Computed values

## HfSH2 [Pmn21]
DFT-PBEsol results
volume of the unit cell: 84.92 Å³
number of atoms in the cell: 8
volume per atom: 10.62 Å³